First-principles data

| Crystal | Space group | Theory | Remark | Result |
|---|---|---|---|---|
| NaMgAuF6 | P312 | SCAN | - | unit cell volume 116.8 Å³; number of atoms in the cell 9 |
| Sr2ZnO3 | Immm, no. 71 | DFT-HSE06 | - | unit cell volume (12 atoms) 175.8 Å³ |
| RbBSe3 | P21/c | DFT-r2SCAN | - | unit cell volume 554.1 Å³; number of atoms in the cell 20 |
| YCoC2 | Cc, no. 9 | DFT-r2SCAN | - | unit cell volume 191.5 Å³; number of formula units Z 4 |
| NaLiMg2Cl6 | R3, no. 146 | DFT-r2SCAN | - | unit cell volume (hexagonal axes) 634.5 Å³; number of atoms in the cell 30 |
| CuAlSnS4 | Imma, no. 74 | DFT-r2SCAN | - | unit cell volume 531.2 Å³; number of atoms in the cell 28; volume per atom 18.97 Å³ |
| Ga4As3Sb | R3m, no. 160 | DFT (LDA) | - | unit cell volume (hexagonal axes) 566.5 Å³; number of formula units Z 3 |
| SrSnPb2 | P4/mmm, no. 123 | PET-MAD-S 1.6 (machine-learned potential) | - | unit cell volume 122.6 Å³; number of atoms in the cell 4; volume per atom 30.66 Å³ |
| SnWO4 | Pnna | r2SCANh | - | unit cell volume (24 atoms) 329.0 Å³ |
| Si3As3N | P63/m, no. 176 | DFT-PBEsol | - | unit cell volume (14 atoms) 282.9 Å³; volume per atom 20.21 Å³ |
| Fe2NiBe2Ga | P4/mmm | DFT-r2SCAN | - | unit cell volume (6 atoms) 62.46 Å³ |
| Sc2O3 | R-3 | PET-OMAD-S (machine-learned potential) | - | unit cell volume (hexagonal axes, Z = 6) 365.1 Å³ |
| KInUCl6 | P-31c, no. 163 | r2SCAN+U | - | unit cell volume (18 atoms) 628.2 Å³; volume per atom 34.90 Å³ |
| Ba8Cu3Au | C2/m, no. 12 | DFT-r2SCAN | - | unit cell volume (Z = 2) 981.0 Å³ |
| Ba2CuZn | R3m | DFT-PBEsol | - | unit cell volume (hexagonal axes) 424.9 Å³; number of atoms in the cell 12; volume per atom 35.41 Å³ |
| Na2TlCl5 | I4mm, no. 107 | DFT-r2SCAN | doubtful: two programs disagree under PBEsol | unit cell volume (Z = 2) 636.0 Å³; volume per atom 39.75 Å³ |
| MgGe2Bi2 | Pm, no. 6 | r2SCAN+rVV10 | - | unit cell volume (Z = 16) 2223 Å³ |
| Sr2Ca2SbBiO | I4mm, no. 107 | r2SCAN+D4+SOC | - | unit cell volume (14 atoms) 391.5 Å³ |
| Na2CdTiO4 | I-4 | r2SCAN+D3(BJ)-ATM | - | unit cell volume 237.0 Å³; number of atoms in the cell 16 |
| Y2ScAlN4 | Cmmm, no. 65 | DFT-r2SCAN | - | unit cell volume 202.4 Å³; number of formula units Z 2; volume per atom 12.65 Å³ |
| Ni2V4O9 | Cc | DFT-HSE06 | - | unit cell volume 591.0 Å³; number of formula units Z 4 |
| Bi4Se3Te3 | Pm | PBE+D3(BJ) | - | unit cell volume (20 atoms) 610.7 Å³ |
| B1 LiH | - | AM05 | - | unit cell volume (8 atoms) 65.07 Å³; volume per atom 8.133 Å³ |
| Cd6Se5Te | P31m, no. 157 | DFT-r2SCAN | - | unit cell volume 359.0 Å³; number of atoms in the cell 12; volume per atom 29.91 Å³ |
| Ge3Sn | Cm | PET-OMAD-S (machine-learned potential) | - | unit cell volume 409.7 Å³; number of atoms in the cell 16 |
| blue gold (AuIn2) | - | DFT-PBEsol | - | unit cell volume 279.2 Å³; number of formula units Z 4 |
| WMoO4 | Cmmm, no. 65 | DFT-PBE | - | unit cell volume (12 atoms) 134.3 Å³ |
| Mn2SeTe | P-6m2, no. 187 | MACE-MPA-0 (machine-learned potential) | - | unit cell volume 87.10 Å³; number of atoms in the cell 4 |
| KLa2RuO6 | C2/m | DFT-PBEsol | not the ground state | unit cell volume 295.7 Å³; number of formula units Z 2 |
| In2P2O7 | P21/c, no. 14 | r2SCAN+rVV10 | - | unit cell volume 632.3 Å³; number of atoms in the cell 44; volume per atom 14.37 Å³ |
| SrSi2 | P-3m1 | DFT-r2SCAN | - | unit cell volume (Z = 1) 70.39 Å³ |
| SnSi3C2Ge2 | Pmm2, no. 25 | DFT-PBEsol | - | unit cell volume 132.5 Å³; number of atoms in the cell 8; volume per atom 16.56 Å³ |